{"compound": "tetragonal SrFeSi4O10", "space_group": "P4/ncc, #130", "method": "r²SCAN+U", "volume [Å³/atom]": 13.6}
{"compound": "orthorhombic Sc3CO2", "space_group": "Immm, #71", "method": "r2SCAN", "bulk modulus [GPa]": 182}
{"compound": "monoclinic BaSr(CN2)I2", "space_group": "Cm, #8", "method": "r²SCAN+rVV10", "energy above hull [meV/atom]": 48, "cohesive energy [eV/atom]": 4.91, "density [g/cm³]": 4.43, "formation energy with spin-orbit coupling [eV/atom]": -1.421}
{"compound": "rutile NbO2", "space_group": "P42/mnm, #136", "method": "r2SCAN", "Young's modulus [GPa]": 268}
{"compound": "FeGeO3 clinopyroxene", "method": "r²SCAN+U", "nearest neighbours (Ge–O) [Å]": 1.72, "nearest neighbours (Fe–O) [Å]": 2.03}
{"compound": "tetragonal SnVO4", "space_group": "I41md, #109", "method": "r²SCAN+U shifted to the HSE06 gap", "onset of direct absorption at 1 per μm [eV]": 2.98, "calculated onset above band gap [eV]": 0.23, "onset of direct absorption at 10 per μm [eV]": 3.89, "direct absorption at 589 nm [per μm]": 0.00, "efficiency of an ideal solar cell 0.5 μm thick by direct absorption [%]": 5.5}
{"compound": "hexagonal RhSb", "space_group": "P63/mmc, #194", "method": "HSE06", "calculated band gap [eV]": 0.00}
{"compound": "NiAs-type AuSn", "method": "r2SCAN", "plasma frequency [eV]": 7.35, "rms Fermi velocity [×10⁵ m/s]": 12.1, "resistivity times mean free path [×10⁻¹⁶ Ω m²]": 11.3, "lowest plasma frequency [eV]": 6.72, "highest plasma frequency [eV]": 7.65, "resistivity times mean free path along best axis [×10⁻¹⁶ Ω m²]": 10.5}
{"compound": "orthorhombic Nb2SbO7F", "space_group": "Cmmm, #65", "method": "r²SCAN shifted to the HSE06 gap", "onset of direct absorption at 1 per μm [eV]": 3.90, "calculated onset above band gap [eV]": 0.73, "onset of direct absorption at 10 per μm [eV]": 4.10, "direct absorption at 589 nm [per μm]": 0.00, "efficiency of an ideal solar cell 0.5 μm thick by direct absorption [%]": 0.1}
{"compound": "wurtzite CdTe", "method": "HSE06", "bulk modulus in HSE06 [GPa]": 39, "shear modulus in HSE06 [GPa]": 15, "Young's modulus in HSE06 [GPa]": 39, "mean sound speed [km/s]": 1.81, "shear modulus of the softest plane and direction [GPa]": 12.3, "lab value": "CdTe (F-43m): shear modulus = 14.2 GPa, Young's modulus = 37.3 GPa; CdTe (cubic ZnS type, F-43m): bulk modulus = 42 GPa (mean cation polyhedral modulus, equals crystal's by symmetry)"}
{"compound": "rhombohedral LaOF", "space_group": "R-3m", "system": "Mg on La's site", "method": "r²SCAN with HSE06 band edges", "remark": "further charges may be stable", "zero phonon line (electron capture at charge 0) [eV]": 4.60, "relaxation energy (electron capture at charge 0) [eV]": 1.59, "mean phonon energy (electron capture at charge 0) [meV]": 43, "lower bound on the Huang Rhys factor (electron capture at charge 0)": 37.1, "classical barrier to nonradiative capture (electron capture at charge 0) [eV]": 1.42, "emission peak if radiative (electron capture at charge 0) [eV]": 3.01}
{"compound": "tetragonal Pd3Se2S", "space_group": "P42/mbc, #135", "method": "HSE06", "calculated band gap [eV]": 1.11}